| Compound | Space group | Method | Adsorption energy of C by r2SCAN [eV] | Adsorption energy of CH3 by r2SCAN [eV] | Adsorption energy of C less that of CH3 by r2SCAN [eV] |
|---|---|---|---|---|---|
| (210) CoNiSi surface | Pnma | r2SCAN | 2.436 | 0.56 | 1.87 |